Computed values

With rVV10, we obtain for Sn₂TiS₃Se₃ (P3m1) a unit cell volume of 216.8 Å³, a number of formula units Z of 1 and a volume per atom of 24.08 Å³. With vdW-DF-cx, we obtain for HfZrSnC (P-3m1) a volume of the conventional unit cell of 140.1 Å³ and a number of atoms in the cell of 8. Calculations on Rb₅Co₃O₈ (Cc) with r²SCAN+U yield a volume of the unit cell of 1190 Å³, a number of atoms in the cell of 64 and a volume per atom of 18.60 Å³. Calculations on W₂SSe₃ (P-3m1) with r²SCAN+D3(BJ) yield a unit-cell volume of 238.4 Å³, a number of formula units Z of 2 and a volume per atom of 19.87 Å³. Calculations on YScBN₃ (Pm) with r²SCAN yield a unit cell volume of 154.7 Å³ and a number of formula units Z of 2. Calculations on Tl3Zn2PdF9 (P-3m1) with r²SCAN yield a cell volume V of 219.3 Å³, a number of atoms in the cell of 15 and a volume per atom of 14.62 Å³. Calculations on Hf₂Au (I4/mmm) with GGA-PBEsol yield a unit cell volume (Z = 2) of 119.0 Å³. With GGA-PBE, we obtain for GaSc₂N₃ (I4/mmm) a unit cell volume of 132.8 Å³ and a number of atoms in the cell of 12. Calculations on BaPH (R3m) with GGA-PBEsol yield a unit-cell volume (hexagonal axes) of 212.8 Å³ and a number of atoms in the cell of 9. With r²SCAN+rVV10, we obtain for AgScMoO₅ (Cmce) a cell volume of 1073 Å³ and a number of formula units Z of 8. With GGA-PBEsol, we obtain for cubic SrF₂ a unit cell volume of 191.8 Å³ and a number of formula units Z of 4. With GGA-PBE, we obtain for face-centered cubic Ta a cell volume V (4 atoms) of 75.43 Å³ and a volume per atom of 18.86 Å³. Calculations on Ba₂Cu₂ThS₅ (C2/m) with r²SCANh yield a conventional cell volume (20 atoms) of 481.2 Å³. With r²SCAN, we obtain for Nb6Ta5Ti (Immm) a unit cell volume (Z = 2) of 431.0 Å³. Calculations on In₄P₂AsSb (Pm) with PET-OMat-S+D3(BJ) (machine-learned potential) yield a unit cell volume of 228.8 Å³ and a number of formula units Z of 1. Calculations on Bi₃InS₆ (R3m) with MACE-MPA-0+D3(BJ) (machine-learned potential) yield a unit-cell volume (hexagonal axes) of 747.7 Å³ and a number of atoms in the cell of 30. With r²SCAN+rVV10, we obtain for Cs₅NbS₄Br₂ (Amm2) a volume of the conventional unit cell (24 atoms) of 989.3 Å³ and a volume per atom of 41.22 Å³. Calculations on NbPtCo2 (Amm2) with r²SCAN (remark: doubtful) yield a cell volume V (Z = 4) of 215.9 Å³. With SevenNet-0 (machine-learned potential), we obtain for HfNbPd (P4/nmm) a unit cell volume (6 atoms) of 110.1 Å³ and a volume per atom of 18.36 Å³. With r²SCAN, we obtain for Mo₆Re (C2/m) a conventional cell volume of 434.6 Å³ and a number of formula units Z of 4. With r²SCAN, we obtain for CsHf₂N₃ (P-3m1) a volume of the conventional unit cell of 91.56 Å³ and a number of formula units Z of 1. With rSCAN, we obtain for RbCsMgCl4 (I4mm) a volume of the unit cell (14 atoms) of 421.2 Å³. With r²SCAN, we obtain for Ba6NiAg2 (P21/c) a unit cell volume of 797.4 Å³ and a number of atoms in the cell of 18. With GGA-PBEsol, we obtain for Sn2GeSiO8 (C2) a volume of the unit cell of 378.4 Å³ and a number of atoms in the cell of 24.